Q: What does GGA-PBEsol give for 1T-PdSe2 [P-3m1]?
A: The unit cell volume is 57.50 Å³ and the number of atoms in the cell is 3.

Task: estimate the PET-OMat-S (machine-learned potential) result for TaNb5N10 [Cm, #8].
Answer: unit cell volume 423.8 Å³ and number of formula units Z 2

Task: estimate the GGA-PBE result for TiMo2C3 [P-6m2, #187].
Answer: unit-cell volume 125.9 Å³ and number of atoms in the cell 12

Q: What does HSE06 give for In3GaSbAs3 [Amm2, #38]?
A: The volume of the conventional unit cell is 457.3 Å³ and the number of formula units Z is 2.

Task: estimate the PW91 result for shandite Rh3Sn2S2 [R-3m].
Answer: unit cell volume (hexagonal axes, 21 atoms) 388.5 Å³

Task: estimate the LDA result for MgCd2Cl6 [C2/m].
Answer: volume of the conventional unit cell 406.2 Å³, number of atoms in the cell 18 and volume per atom 22.57 Å³

Q: What does GGA-PBEsol give for CdZnS2 [P3m1, #156]?
A: The conventional cell volume is 87.71 Å³ and the number of formula units Z is 1.

Task: estimate the GGA-PBEsol result for manganese(II) telluride [F-43m, #216].
Answer: cell volume V (Z = 4) 243.2 Å³ and volume per atom 30.40 Å³

Task: estimate the r²SCAN+rVV10 result for Rb2TcOCl5 [I4mm, #107].
Answer: unit cell volume 462.4 Å³ and number of formula units Z 2

Task: estimate the GGA-PBEsol result for NaPSe3 [P-1, #2].
Answer: unit cell volume 251.4 Å³ and number of atoms in the cell 10

Q: What does r²SCAN-L give for cadmium cyanamide [I-4m2, #119]?
A: The conventional cell volume (Z = 2) is 135.6 Å³.

Task: estimate the GGA-PBEsol result for chalcopyrite silver aluminum disulfide.
Answer: unit-cell volume (Z = 4) 330.9 Å³

Task: estimate the r²SCAN result for TiNi6Al5 [Immm, #71].
Answer: unit cell volume (Z = 2) 288.7 Å³ and volume per atom 12.03 Å³

Task: estimate the LDA result for Mo2CSi [Imm2].
Answer: cell volume V (8 atoms) 92.54 Å³

Task: estimate the r²SCAN result for Hf6PtTe2 [P-62m, #189].
Answer: volume of the conventional unit cell 189.0 Å³, number of formula units Z 1 and volume per atom 21.00 Å³

Task: estimate the r²SCAN result for TiTaWC3 [Cmcm, #63].
Answer: conventional cell volume 501.1 Å³ and number of atoms in the cell 48

Task: estimate the r²SCAN+U result for TlMgCrF6 [Ima2, #46].
Answer: cell volume V (Z = 4) 540.0 Å³

Q: What does GGA-PBEsol give for Pb2ZnSnSe4 [P2/m, #10]?
A: The volume of the conventional unit cell is 201.7 Å³ and the number of formula units Z is 1.

Q: What does PBE+rVV10L give for BaSrZr2Te6 [P-6m2, #187]?
A: The volume of the unit cell (10 atoms) is 336.4 Å³.

Task: estimate the HISS result for Mn2FeIn [P4/mmm] (remark: doubtful).
Answer: volume of the unit cell 69.20 Å³ and number of atoms in the cell 4

Q: What does GGA-PBE give for germanium diselenide [I-42d, #122]?
A: The unit cell volume (Z = 4) is 355.1 Å³ and the volume per atom is 29.59 Å³.

Q: What does r²SCAN give for RbCuO [I4/mmm]?
A: The unit-cell volume is 523.0 Å³ and the number of atoms in the cell is 24.

Task: estimate the HSE06+D3 result for NbSI2 [C2, #5].
Answer: unit cell volume (16 atoms) 508.9 Å³

Q: What does optB86b-vdW give for CaHBr [P4/nmm]?
A: The conventional cell volume is 115.2 Å³, the number of atoms in the cell is 6 and the volume per atom is 19.20 Å³.

Task: estimate the rVV10 result for TiMoReS6 [Cm, #8].
Answer: cell volume V 333.5 Å³, number of atoms in the cell 18 and volume per atom 18.53 Å³

Q: What does HISS give for TaCr2Mn [F-43m, #216]?
A: The cell volume V (Z = 4) is 201.5 Å³.

Task: estimate the PET-OMAD-S (machine-learned potential) result for SrNiF6 [R-3, #148].
Answer: conventional cell volume (hexagonal axes, Z = 3) 328.6 Å³

Q: What does r²SCAN give for lead(IV) oxide [P2/m, #10]?
A: The unit cell volume (Z = 9) is 424.2 Å³.

Task: estimate the r²SCAN result for KLiPdCl6 [P312, #149].
Answer: unit cell volume 240.7 Å³ and number of atoms in the cell 9

Q: What does r²SCAN give for BaLa3Y2ScHfO12 [P1, #1]?
A: The unit cell volume is 292.6 Å³ and the number of atoms in the cell is 20.

Q: What does r²SCAN give for LiSrLaTeO6 [Pc, #7]?
A: The unit cell volume (Z = 2) is 252.0 Å³.

Task: estimate the r²SCAN result for Cd5SSe2Te2 [Imm2, #44].
Answer: volume of the unit cell 611.4 Å³ and number of atoms in the cell 20